Calculated properties

We ran GGA-PBEsol on K2Li4LaAcAs4 [C2/m] and found that its conventional cell volume (Z = 2) is 591.4 Å³ and its volume per atom is 24.64 Å³.
We ran GGA-PBEsol on SrWO3 [Imma] and found that its conventional cell volume (20 atoms) is 250.1 Å³ and its volume per atom is 12.51 Å³.
When ErMnNi4 [F-43m] is calculated with r²SCAN, the conventional cell volume (Z = 4) is 320.4 Å³.
When TiWAu [P-3m1] is calculated with GGA-PBEsol, the conventional cell volume (Z = 2) is 95.67 Å³.
We ran r2SCAN+rVV10 on Ag3F2 [Im-3m] and found that its conventional cell volume is 326.8 Å³ and its number of atoms in the cell is 20.
We ran r²SCAN on SrLaN3 [C2/m] and found that its conventional cell volume is 681.2 Å³ and its number of atoms in the cell is 40.
We ran r²SCAN on Li2MnIn [F-43m] and found that its conventional cell volume (16 atoms) is 279.7 Å³.
We ran r²SCAN on CaPd2Be2 [I4/mmm] and found that its conventional cell volume is 157.9 Å³, its number of formula units Z is 2 and its volume per atom is 15.79 Å³.